DFT results

brannerite-type magnesium metavanadate; r²SCAN; electron self-trapping energy: 0.42 eV; energy of the self-trapped electron level below the conduction band edge: 1.13 eV; barrier height E_hop for site-to-site electron hopping: 0.11 eV
Sr2LaVO6 in Cmc21; r²SCAN; electron self-trapping energy: 0.97 eV; energy of the self-trapped electron level below the conduction band edge: 2.01 eV